Calculated properties

According to DFT (r2SCAN), ZnAg2CuY4 (space group R-3m, rhombohedral) has an interband imaginary permittivity ε″ at 0.5 eV of 55, an interband imaginary permittivity ε″ at 0.75 eV of 49, an interband imaginary permittivity ε″ at 1 eV of 27, an interband imaginary permittivity ε″ at 1.25 eV of 13, an interband imaginary permittivity ε″ at 1.5 eV of 9.0 and an interband imaginary permittivity ε″ at 2 eV of 8.6. At the DFT (r2SCAN) level, Sn3Mg (space group I4/mmm, tetragonal) shows an interband imaginary permittivity ε″ at 3 eV of 8.5 and an interband imaginary permittivity ε″ at 5 eV of 1.5. According to r²SCAN+rVV10, EuTlS2 (space group R-3m, rhombohedral) has an interband imaginary permittivity ε″ at 3 eV of 0.66 and an interband imaginary permittivity ε″ at 5 eV of 13. At the DFT (r2SCAN) level, CuY2B2 (space group Cmmm, orthorhombic) shows an interband imaginary permittivity ε″ at 3 eV of 10 and an interband imaginary permittivity ε″ at 5 eV of 6.6. At the DFT (r2SCAN) level, Sn4Mg3ScBa2 (space group P-4m2, tetragonal) shows an interband imaginary permittivity ε″ at 3 eV of 14 and an interband imaginary permittivity ε″ at 5 eV of 5.5. According to DFT (r2SCAN), Zn4Pd5Ca2 (space group Fmmm, orthorhombic) has an interband imaginary permittivity ε″ at 3 eV of 7.9 and an interband imaginary permittivity ε″ at 5 eV of 4.1. According to DFT (r2SCAN), Cu2ZrP2 (space group P-3m1, trigonal) has an interband imaginary permittivity ε″ at 0.5 eV of 22, an interband imaginary permittivity ε″ at 0.75 eV of 23, an interband imaginary permittivity ε″ at 1 eV of 25, an interband imaginary permittivity ε″ at 1.25 eV of 21, an interband imaginary permittivity ε″ at 1.5 eV of 17 and an interband imaginary permittivity ε″ at 2 eV of 15. According to DFT (r2SCAN), Rh2Sc7Te2 (space group Imm2, orthorhombic) has an interband imaginary permittivity ε″ at 3 eV of 12 and an interband imaginary permittivity ε″ at 5 eV of 7.3. According to DFT (r2SCAN), AuHf3C (space group Pm-3m, cubic) has an interband imaginary permittivity ε″ at 3 eV of 18 and an interband imaginary permittivity ε″ at 5 eV of 10. According to r²SCAN+rVV10, Bi2Se (space group P-3m1, trigonal) has an interband imaginary permittivity ε″ at 0.5 eV of 45, an interband imaginary permittivity ε″ at 0.75 eV of 21, an interband imaginary permittivity ε″ at 1 eV of 12, an interband imaginary permittivity ε″ at 1.25 eV of 8.7, an interband imaginary permittivity ε″ at 1.5 eV of 17 and an interband imaginary permittivity ε″ at 2 eV of 36. According to DFT (r2SCAN), Y5Cu2Sb (space group I4/mcm) has an interband imaginary permittivity ε″ at 0.5 eV of 60, an interband imaginary permittivity ε″ at 0.75 eV of 46, an interband imaginary permittivity ε″ at 1 eV of 38, an interband imaginary permittivity ε″ at 1.25 eV of 27, an interband imaginary permittivity ε″ at 1.5 eV of 21 and an interband imaginary permittivity ε″ at 2 eV of 12. At the DFT (r2SCAN) level, Ag4TeS (space group C2/c, monoclinic) shows an interband imaginary permittivity ε″ at 0.5 eV of 3.7, an interband imaginary permittivity ε″ at 0.75 eV of 3.7, an interband imaginary permittivity ε″ at 1 eV of 3.7, an interband imaginary permittivity ε″ at 1.25 eV of 4.5, an interband imaginary permittivity ε″ at 1.5 eV of 5.5 and an interband imaginary permittivity ε″ at 2 eV of 8.2.